According to r2SCAN and r2SCAN+rVV10, Al1 Sb1 Te1 Zn1 [R3m, No. 160] has a largest electro-optic tensor element r$_{ij}$ of 3.29 pm/V, a (n³r)_max of 88.6 pm/V and a largest electro-optic n³r normalised to the permittivity along the field of 8.05 pm/V.
According to DFT-r2SCAN, Al1 Ca2 F1 O9 Si2 Ti1 [P1, No. 1] (at T = 300 K) has a cubic anharmonic force as a percentage of the harmonic force at classical thermal displacements of 13, a 100 × τ$_{4ph}$⁻¹/τ$_{total}$⁻¹ for heat-carrying modes of 13 and a 100 × κ$_C$/(κ$_P$ + κ$_C$) of 17.
According to DFT-r2SCAN, Sc5CoIn4 [P4/mmm] has an average interband ε₂ between 800 and 2500 nm of 26.
At the DFT-r2SCAN level, MnAu6Al2 [C2/m] shows a modulus of the aluminum nuclear quadrupole coupling e²Qq/h of 2.58 MHz and a max. NQR freq. (Al) of 0.705 MHz.